DFT results

crystal  case  functional  remark  result
ScSi(010)/Si(001) contact with In dopant atoms on interfacial Si sites  1.69×10¹⁴ atoms/cm²  r2SCAN meta-GGA  a nearly equal site gives another shift; a lone dopant may differ; an idealized interface; this method failed its lab check  relative energy (Sc site in bulk-like ScSi vs. main interface site) 0.80 eV; relative energy (Si site in bulk-like ScSi vs. main interface site) 0.83 eV
TiSi(010)/Si(110) contact with As dopant atoms on interfacial Si sites  1.59×10¹⁴ atoms/cm²  r2SCAN meta-GGA  the contact is strongly strained; an idealized interface; this method failed its lab check  ΔE vs. main interface site (Si site, Si interior) 1.03 eV; substitutional impurity energy in the fifth atomic plane of silicon, referenced to the principal interfacial site 0.96 eV; energy change on moving the impurity from the main interface site to a substitutional site in the third atomic layer of Si 0.83 eV; substitutional impurity energy in the second atomic plane of silicon, referenced to the principal interface site 0.49 eV; relative energy when substituting for Si in the first Si atomic layer (main interface site = 0) 0.00 eV; relative energy (Si site in bulk-like TiSi vs. main interface site) 0.75 eV
interfacial Co_Ni in NiSi(001)/Si(001)  1.12×10¹⁴ atoms/cm²  HSE06 hybrid DFT  the contact is strongly strained; an idealized interface; the same calculation in r2SCAN failed its lab check  energy relative to the main interface site (Ni site, third atomic layer of NiSi) 0.10 eV; energy of the Ni-site substitutional defect in the fourth atomic layer on the NiSi side, relative to the primary interface site 0.00 eV; relative energy (Ni site in bulk-like NiSi vs. main interface site) -0.01 eV
Ag(110) contact on GaAs(110) with Ga replaced by Mg at the interface  2.2×10¹⁴ atoms/cm²  r2SCAN meta-GGA  an idealized interface; this method failed its lab check on Si and Ge  relative energy (Ga site in bulk-like GaAs vs. main interface site) 0.66 eV; impurity energy on the gallium sublattice in the fifth atomic plane of GaAs, referenced to the principal interfacial site 0.53 eV; ΔE (substituting for Ga in GaAs atomic layer 2, relative to the main interface site) 0.13 eV; impurity energy on the Ga sublattice in the first atomic plane of GaAs, referenced to the principal interfacial site 0.00 eV
substitutional Ga on the Ge site at the GeO2/Ge(001) interface  1.55×10¹⁴ atoms/cm²  HSE06 hybrid DFT  energies inside the insulator are largely the cost of charging the slab; an idealized interface; this method failed its lab check  ΔE vs. main interface site (Ge site, Ge interior) 0.22 eV; relative energy when substituting for Ge in the first Ge atomic layer (main interface site = 0) -0.03 eV